Task: estimate the r2SCAN+rVV10 result for β-PbO (Pbcm).
Answer: unit cell volume (Z = 4) 153.8 Å³ and volume per atom 19.22 Å³

Task: estimate the r2SCAN meta-GGA result for HfTi2Zn3 (P4/mmm).
Answer: volume of the unit cell (6 atoms) 96.07 Å³ and volume per atom 16.01 Å³

Q: What does optB86b-vdW give for SbTe₃ (P-3m1)?
A: The unit cell volume (8 atoms) is 264.7 Å³.

Q: What does r2SCAN meta-GGA give for ε-bismuth oxide (Pccn)?
A: The volume of the unit cell is 363.6 Å³ and the number of formula units Z is 4.

Q: What does r2SCAN meta-GGA give for Ca2ZnSi (P21/m)?
A: The conventional cell volume is 197.5 Å³ and the number of atoms in the cell is 8.

Task: estimate the HSE06 hybrid DFT result for lithium zinc germanate (I-42m).
Answer: unit cell volume (Z = 2) 172.0 Å³

Q: What does vdW-DF2 give for Cd4As2Br3 (Pa-3)?
A: The unit cell volume is 2327 Å³ and the number of atoms in the cell is 72.

Q: What does PET-OMat-S (machine-learned potential) give for InGeSb₂ (R-3m)?
A: The conventional cell volume (hexagonal axes) is 321.2 Å³ and the number of atoms in the cell is 12.